{"compound": "Ca2Mn2Ni5F18", "space_group": "P-1", "method": "PBE+U", "remark": "another spin order may be lower", "total spin moment [μB/formula unit]": 4.00}
{"compound": "LaMnTiSn2", "space_group": "#119", "method": "r²SCAN", "remark": "doubtful; another spin order may be lower", "total spin moment [μB/formula unit]": 2.19}
{"compound": "Ca2GaPN4", "space_group": "#82", "method": "r²SCAN", "total spin moment [μB/formula unit]": 0.00}
{"compound": "Sr3CaIrO6", "space_group": "#167", "method": "r²SCAN", "total spin moment [μB/formula unit]": 1.00}
{"compound": "In4TiO8", "space_group": "#12", "method": "HSE", "total spin moment [μB/formula unit]": 0.00}
{"compound": "BiAl3Te3", "space_group": "#20", "method": "r2SCAN+rVV10", "total spin moment [μB/formula unit]": 0.00}
{"compound": "Heusler Co2MnTi", "method": "GGA-PBE", "total spin moment [μB/formula unit]": 4.94}
{"compound": "La2CoIrO6", "space_group": "#14", "method": "r2SCAN+U", "total spin moment [μB/formula unit]": 4.0}
{"compound": "Li3Ni9BC2", "space_group": "#189", "method": "r²SCAN", "total spin moment [μB/formula unit]": 0.00}
{"compound": "HfTiF6", "space_group": "#225", "method": "LDA", "remark": "other calculations of this phase find no net moment", "total spin moment [μB/formula unit]": 2.0}
{"compound": "Ru3Rh", "space_group": "#139", "method": "r²SCAN", "total spin moment [μB/formula unit]": 0.00}
{"compound": "Nd3S4", "space_group": "#122", "method": "r2SCAN+rVV10", "remark": "4f moments left out", "total spin moment [μB/formula unit]": 0.00}
{"compound": "FeP (iron monophosphide)", "space_group": "#139", "method": "rMS-RPBEl", "total spin moment [μB/formula unit]": 0.00}
{"compound": "cubic perovskite SrFeO3", "space_group": "Pm-3m", "method": "GGA-PBE", "total spin moment [μB/formula unit]": 3.56}
{"compound": "Li2Mn3V2F12", "space_group": "#149", "method": "GGA-PBE", "total spin moment [μB/formula unit]": 9.00}
{"compound": "LiMnIrH6", "space_group": "#216", "method": "r²SCAN", "total spin moment [μB/formula unit]": 0.00}
{"compound": "CaCu5-type NdPt5", "method": "GGA-PBE", "remark": "other calculations of this phase find no net moment", "total spin moment [μB/formula unit]": 3.20}
{"compound": "ZnZr2WO8", "space_group": "#2", "method": "r²SCAN", "total spin moment [μB/formula unit]": 0.00}
{"compound": "CsAuBiAs", "space_group": "#20", "method": "r2SCAN+rVV10", "total spin moment [μB/formula unit]": 0.00}
{"compound": "Pr2Mn4Si3Ge", "space_group": "Amm2", "method": "HSE", "remark": "doubtful; another spin order may be lower", "total spin moment [μB/formula unit]": 18.50}
{"compound": "ramsdellite-type titanium dioxide", "method": "r2SCAN+rVV10", "total spin moment [μB/formula unit]": 0.00}
{"compound": "Ca2AsI", "space_group": "R-3m", "method": "GGA-PBE", "total spin moment [μB/formula unit]": 0.00}
{"compound": "NaLaMgWO6", "space_group": "#146", "method": "r²SCAN", "total spin moment [μB/formula unit]": 0.00}
{"compound": "Rb2MnTiCl6", "space_group": "#51", "method": "r2SCAN+U+rVV10", "total spin moment [μB/formula unit]": 0.00}